DFT results

Pb3Sn2HgS6 in C2/m
functional: PET-OMAD-S (machine-learned potential)
formation energy per atom: -0.43 eV per atom

PdTeI2 in #11
functional: rev-vdW-DF2
formation energy per atom: -0.47 eV per atom

Au3SiBi in #31
functional: r²SCAN
formation energy per atom: 0.04 eV per atom

Rb2YScTe4 in #10
functional: r2SCAN+rVV10
formation energy per atom: -1.56 eV per atom